First-principles data

Q: What does r2SCAN+D4 give for PH₄F [P4/nmm, No. 129]?
A: The net magnetic moment is 0.00 μB per formula unit.

Q: What does DFT-PBEsol give for Ni₃Pd₂Fe₂ [C2/m, No. 12]?
A: The net magnetic moment is 8.19 μB per formula unit.

Q: What does DFT (r2SCAN) give for Ti₄GeN₃ [R3̄m, No. 166]?
A: The net magnetic moment is 0.00 μB per formula unit.

Q: What does hybrid DFT (HSE06) give for Ga₂SrSb₂O₇ [R32, No. 155]?
A: The net magnetic moment is 0.00 μB per formula unit.